Compound	Space group	Theory	Result
rhombohedral WS$_2$	-	r2SCAN+D3(BJ)-ATM	unit cell volume (hexagonal axes, 9 atoms) 163.8 Å³; volume per atom 18.20 Å³
MoW3	Immm	PET-OMat-S (machine-learned potential)	cell volume (8 atoms) 128.6 Å³
HfNi2Si2	I4/mmm	revTPSS	unit cell volume (10 atoms) 131.8 Å³; volume per atom 13.18 Å³
InGaTeO$_6$	P$\bar{3}$1c, No. 163	HSEsol	conventional cell volume (Z = 2) 200.2 Å³; volume per atom 11.12 Å³
AlPS$_3$Se	P1, No. 1	r2SCAN	unit-cell volume 143.1 Å³; number of atoms in the cell 6
In4Pd4BiSb3	P-43m	AM05	volume of the conventional unit cell 271.0 Å³; number of atoms in the cell 12
KLiCdTe$_2$	I$\bar{4}$m2, No. 119	N12-SX	cell volume 311.8 Å³; number of atoms in the cell 10
Ca2Ag2MnNi7	Pm	r2SCAN	cell volume (12 atoms) 171.9 Å³
MgAl$_3$	Cmmm, No. 65	MACE-MPA-0 (machine-learned potential)	cell volume V 142.6 Å³; number of atoms in the cell 8
Hf2TcPd	Fm-3m	PBEsol	unit-cell volume 274.7 Å³; number of formula units Z 4
Ba2MnZn2F10	C2/m	PBE+U	conventional cell volume (60 atoms) 880.8 Å³
orthorhombic AsClF2	Ama2	HSEsol	unit-cell volume (Z = 4) 406.6 Å³
ZrZn$_7$	Fm$\bar{3}$m, No. 225	GAM	unit cell volume (32 atoms) 547.2 Å³; volume per atom 17.10 Å³
MgCu$_2$Sn	Fm$\bar{3}$m, No. 225	PET-OMAD-S (machine-learned potential)	volume of the unit cell (Z = 4) 250.0 Å³
La$_3$Cu$_2$Sn$_4$	C2/m, No. 12	HSE06	cell volume (Z = 2) 478.2 Å³
rutile SnO$_2$	-	PBE	unit cell volume 75.22 Å³; number of atoms in the cell 6